First-principles data

We ran MEAM (force field) on Pt2Ni5 (space group I4/mmm) and found that its lowest optical phonon at the zone centre (negative if imaginary) is 71.16 cm⁻¹. When antisite Sb on the S sublattice (Sb_S) in Al4 Cd1 S1 Sb4 (space group R3m, #160) (in the growth that favours it most) is calculated with r2SCAN+rVV10 with HSE06 band edges, the formation energy with Fermi level in mid gap is 0.14 eV. When Mg1 Zn3 (space group P6_3/mmc, #194) is calculated with r²SCAN, the reflectance (450 nm) is 84 %, the reflectance (550 nm) is 83 %, the reflectance (633 nm) is 84 % and the reflectance (650 nm) is 84 %. When C9H11Cl3N6Pt (space group P21/m) is calculated with r2SCAN with spin–orbit coupling, the valence spin splitting is 0.00 meV, the valence spin splitting coefficient α is 0.00 eV Å, the conduction spin splitting is 0.00 meV and the conduction spin splitting coefficient α is 0.00 eV Å. We ran r²SCAN on Co2 Ni5 Rh5 (space group C2/m, #12) and found that its mean Bader basin volume (Co) is 10.4 Å³, its mean Bader basin volume (Ni) is 10.6 Å³ and its mean Bader basin volume (Rh) is 14.5 Å³. We ran r²SCAN on TaFeIrAl (space group F-43m) and found that its plasma frequency is 2.73 eV, its rms Fermi velocity is 3.82 ×10⁵ m/s and its resistivity times mean free path is 26.7 ×10⁻¹⁶ Ω m². We ran r²SCAN on Co8 Mg7 N8 Zn1 (space group P-4m2, #115) and found that its magnetic moment is 0.0 μB/atom. When Br1 Cs4 I1 O1 (space group P2_1/m, #11) is calculated with r2SCAN+rVV10, the mean Bader charge (Cs) is 0.77 e, the mean Bader charge (O) is -1.42 e, the mean Bader charge (I) is -0.83 e and the mean Bader charge (Br) is -0.83 e. When a Rb self-interstitial (Rb_i) in Br5 Cs2 Rb3 (space group C2/m, #12) is calculated with HSE, the transition level above valence band (+1/0) is 4.99 eV and the transition level below conduction band (+1/0) is 0.21 eV. When Ba2CaIr (space group Immm) is calculated with r2SCAN+rVV10, the electrons per atom (filled shells, Ba 5p) is 6.0, the band centre from the Fermi level (filled shells, Ba 5p) is -13.82 eV, the electrons per atom (filled shells, Ir 5d) is 8.9 and the band centre from the Fermi level (filled shells, Ir 5d) is -1.78 eV. When Ac2 Cs3 La1 Te6 (space group C2/m, #12) is calculated with r2SCAN shifted to the HSE06 gap with spin–orbit coupling, the theoretical onset above band gap is 0.39 eV, the onset of direct absorption at 10 per μm is 2.91 eV, the direct absorption at 589 nm is 0.00 per μm and the efficiency of an ideal solar cell 0.5 μm thick by direct absorption is 9.7 %. We ran LDA on Al1 B3 P2 Sb2 (space group Cmm2, #35) and found that its bulk modulus is 108 GPa. We ran r²SCAN on Nb9Mo (space group P21/m) and found that its states at the Fermi level is 1.26 per eV per atom. When Al1 In1 Ni2 Pt2 Ti2 (space group P-4m2, #115) (-1% uniaxial strain along [001]) is calculated with r2SCAN+rVV10, the volume is 15 Å³/atom. When Ti6AlGa2N3 (space group C2/m) is calculated with HSE, the volume is 13 Å³/atom. When R-3m Sb(0001) on R-3c AlF3(0001) is calculated with r2SCAN+rVV10 (remark: this method failed a lab check: work of separation), the work of separation is 0.17 J/m².